{"formula": "tetragonal Be2Ni3Zn", "sg": "P4/mmm", "xc": "r²SCAN", "unit cell volume (Z = 1) [Å³]": 57.78, "volume per atom [Å³]": 9.630}
{"formula": "orthorhombic strontium tantalum oxynitride", "sg": "P212121", "xc": "r2SCANh", "unit-cell volume [Å³]": 261.0, "number of atoms in the cell": 20}
{"formula": "Ba2MgGe2O7", "sg": "P-421m", "xc": "r²SCAN", "cell volume [Å³]": 391.2, "number of formula units Z": 2}
{"formula": "YTiSbO6", "sg": "P312", "xc": "r²SCAN", "conventional cell volume [Å³]": 112.5, "number of atoms in the cell": 9}
{"formula": "triclinic K2Se3Sn", "sg": "P-1", "xc": "HSE06+D3", "unit cell volume (Z = 2) [Å³]": 372.1}
{"formula": "tetragonal Ag3Cu2V", "sg": "P4/mmm", "xc": "PBEsol", "remark": "not the ground state; doubtful", "volume of the conventional unit cell (Z = 1) [Å³]": 85.70, "volume per atom [Å³]": 14.28}
{"formula": "monoclinic Al2As5Ga4Sb", "sg": "Pm", "xc": "PBEsol", "volume of the unit cell [Å³]": 284.6, "number of formula units Z": 1}
{"formula": "tetragonal Mg3Sn", "sg": "I4/mmm", "xc": "r²SCAN", "unit cell volume [Å³]": 179.1, "number of atoms in the cell": 8}